Calculated properties

With r²SCAN, we obtain for Ni13Pd2 (P-1) a V/N of 11.3 Å³ per atom.
With r²SCAN+rVV10, we obtain for melt-quenched amorphous As5Se95 (remark: a learned potential made the glass) an ε∞ of 7.69 and a static dielectric constant (electronic + ionic) of 9.74.
Calculations on MgTi4N5 (Immm) with r²SCAN yield a first-neighbor distance r(Ti–N) of 2.10 Å and a first-neighbor distance r(Mg–N) of 2.11 Å.
With r²SCAN, we obtain for RhPd5Pt6 (Immm) a local magnetic moment on Rh of 1.21 Bohr magnetons.
Calculations on Cs2BaPbSb2 (Pmc2_1) with HSE yield a computed smallest direct band-gap energy Eg,dir of 0.81 eV, a computed band gap including spin-orbit coupling of 0.40 eV and a computed Eg^dir (with SOC) of 0.58 eV.
With r²SCAN + SOC, we obtain for BiCuSnS4 (Imma) (remark: The undoped crystal's own electrons and holes change the coefficient by 10 μV/K or more up to 10²⁰ per cm³ at 300 K, up to 10²⁰ at 600 K and up to 10²¹ at 900 K, and the second set's often at heavier doping and lower temperature too. Those values, of which some even have their sign reversed, hang on the overlap, and on giving electrons and holes the same relaxation time. r2SCAN can close a real gap. HSE06 gives these bands a gap of 0.29 eV) an undoped electrical conductivity over relaxation time along the a axis at 300 K of 3.8 ×10¹⁸ per Ω m s, an undoped electrical conductivity over relaxation time along the a axis at 600 K of 7.6 ×10¹⁸ per Ω m s, an undoped electrical conductivity over relaxation time along the a axis at 900 K of 12 ×10¹⁸ per Ω m s, an intrinsic σ/τ along b at 300 K of 2.0 ×10¹⁸ per Ω m s, an intrinsic σ/τ along b at 600 K of 5.1 ×10¹⁸ per Ω m s and an intrinsic σ/τ along b at 900 K of 9.8 ×10¹⁸ per Ω m s.
With r²SCAN, we obtain for KTe3O6F (R-3) a B/G of 2.11, a vl of 3.39 km/s, a speed of sound (transverse waves) of 1.83 km/s, a mean sound speed of 2.04 km/s, a T_Debye of 238 K and a theoretical minimum κL of 0.60 W m⁻¹ K⁻¹.
Calculations on MgNbIr2 (I4/mmm) with r²SCAN yield a V/N of 15.4 Å³ per atom.
Calculations on the Li_Ca defect in C12H16CaK2N12O16 (C2/m) (in equilibrium with the phases into which the crystal would decompose) with r²SCAN+rVV10 with HSE06 band edges (remark: further charges may be stable) yield an energy of defect formation with the Fermi level at the gap centre of 0.77 eV.
With MS2, we obtain for hexagonal FeGe (P6/mmm) (remark: in its own antiferromagnetic order) a net magnetization of 0.00 μB per atom. Experiment gives FeGe (B20, P213) a saturation moment per atom of 0.5 μB (bulk, field-saturated helimagnet).
Calculations on Y6BiSb2Te3 (C2/m) with r²SCAN+rVV10 yield a free-carrier plasma energy without interband screening of 4.14 eV, a lowest principal unscreened plasma frequency of 3.82 eV, a lowest bulk plasmon energy of 1.32 eV, a spectral width of the transmission window above the plasmon of 0.00 eV, a solar absorptivity of the opaque material of 58 % and a luminous transmittance T_lum for a 10 nm thin film of 51 %.
With r²SCAN, we obtain for Mn3Ni (P6_3/mmc) an E_form of -0.12 eV/atom.